When Y4HfZrN6 (C2/m) is calculated with optB88-vdW, the DOS near EF (about ±0.4 eV) is 0.196 states/eV per atom.

We ran r²SCAN+rVV10 with HSE06 band edges on KZnF3(110) [Pm-3m] on top of Ba2MgWO6(110) [Fm-3m], fit 2 and found that its ΔEv (KZnF3 relative to Ba2MgWO6) is -1.57 eV and its ΔEc (KZnF3 relative to Ba2MgWO6) is 0.523 eV.

We ran HSE06 hybrid DFT on NaGdSe2 (R-3m) and found that its magnetization M is 1.75 μ_B/atom.

When a chemically disordered alloy of MnAl0.25Ir0.75 (P4/mmm) is calculated with r2SCAN meta-GGA, the cell volume per atom is 13.8 Å3/atom.